Formula, Space group, experiment, Method, R2SCAN gap with the coupling [eV]
C₅H₈N₆O, "P1̄, No. 2", -, r2SCAN + SOC, 3.38
Sn₂SiS₄, "P2₁/m, No. 11", "Sn2SiS4 (monoclinic, P21/c): band gap = 2.0 eV", r2SCAN + SOC, 1.61
Li₂HgP₄O₁₂, "P2₁/c, No. 14", -, r2SCAN + SOC, 3.96
Cs2SrGeCl6, Fm-3m, -, r2SCAN + SOC, 4.05